Computed values

## GeRu2O7 (Fmmm)
r²SCAN+rVV10 results
density: 4.94 g/cm³
E_hull (compound itself excluded from the hull): 130 meV/atom
cohesion energy: 4.93 eV/atom

## AlB2-type yttrium disilicide
r2SCAN meta-GGA results
density: 4.20 g/cm³
E_hull (compound itself excluded from the hull): 96 meV/atom
cohesion energy: 5.03 eV/atom
total density of states (TDOS) at EF: 0.61 per eV per atom
observed: density 4.265 g/cm³ (hexagonal, X-ray)

## K₃CrF₆ (Fm-3m, No. 225)
r²SCAN+U results
remark: elastically unstable
density: 2.83 g/cm³

## Pt4CuAl3 (Pmmm)
r2SCAN meta-GGA results
density: 13.67 g/cm³
average nearest-neighbor distance ⟨dNN⟩: 2.630 Å
a: 3.549 Å
unit-cell parameter b: 3.983 Å
cell parameter along the c axis: 7.948 Å
mean interatomic distance between platinum and its 8 nearest neighbouring atoms: 2.667 Å

## Ca₂HgCdSe₄ (I-42m, No. 121)
r²SCAN+rVV10 results
density: 4.64 g/cm³
E_hull (compound itself excluded from the hull): 217 meV/atom
cohesion energy: 3.35 eV/atom

## Mn₂GeO₄ (manganese orthogermanate) (Imma, No. 74)
r2SCAN meta-GGA results
density: 5.16 g/cm³
E_hull (compound itself excluded from the hull): 8 meV/atom
cohesion energy: 5.01 eV/atom
observed: density 5.13 g/cm³ (β, modified spinel, X-ray density, quenched from high pressure, X-ray diffraction)

## La₂CuAu₃Sn₄ (P-4m2, No. 115)
r2SCAN meta-GGA results
density: 9.80 g/cm³

## ZnInGaO4 (R3m)
r2SCAN meta-GGA results
density: 6.37 g/cm³
E_hull (compound itself excluded from the hull): 23 meV/atom
cohesion energy: 4.43 eV/atom
observed: ZnInGaO4 (amorphous): density 5.9 g/cm³ (film, X-ray reflectivity)